Calculated properties

At the r2SCAN level, alpha′-Ag3In [Pm-3m] shows a total magnetic moment per atom of 0.0 μB/atom. According to r2SCAN, Zr2TiNi3PdAs4 [Pm] has a Zr 4d partial density of states at the Fermi level per eV per Zr atom of 0.33, a Ti 3d partial density of states at the Fermi level per eV per Ti atom of 0.55, a Ni 3d partial density of states at the Fermi level per eV per Ni atom of 0.20, a Pd 4d partial density of states at the Fermi level per eV per Pd atom of 0.099, an As 4s partial density of states at the Fermi level per eV per As atom of 0.006 and an As 4p partial density of states at the Fermi level per eV per As atom of 0.072. According to r2SCAN, FePt5 [Cmmm] has a calculated E_gap with SO coupling of 0.00 eV. At the r2SCAN with spin–orbit coupling level, negative charge carriers (e⁻) in stannic sulfide (SnS2) [R-3m] shows a peak τ-scaled power factor σS²/τ at 300 K of 18 ×10¹⁰ W/(m K² s), a peak τ-scaled power factor σS²/τ at 600 K of 43 ×10¹⁰ W/(m K² s) and a peak τ-scaled power factor σS²/τ at 900 K of 70 ×10¹⁰ W/(m K² s). According to r2SCAN+rVV10, CdZnTeSe [I212121] has a dNN(Zn–Se) of 2.47 Å, a dNN(Zn–Te) of 2.62 Å and a dNN(Cd–Se) of 2.68 Å. According to r2SCAN+rVV10, In4Sn3O12 (01-1) on SnSe (111) [Cmcm] has a work per unit area to separate the interface into two free surfaces of 0.77 J/m2, a minimum distance across the interface d_min of 2.18 Å and an interface dipole Δ of 0.40 eV. According to SevenNet-l3i5 (machine-learned potential), Sr2AlNbO6 [I4/m] (remark: doubtful) has a minimum optical phonon frequency ω_min at the Γ point (imaginary modes negative) of 20.79 cm-1. According to r2SCAN, CaMn4S8 [R-3m] has a Ca 3d partial density of states at the Fermi level per eV per Ca atom of 0.11, a Mn 3d partial density of states at the Fermi level per eV per Mn atom of 0.46 and a S 3p partial density of states at the Fermi level per eV per S atom of 0.30.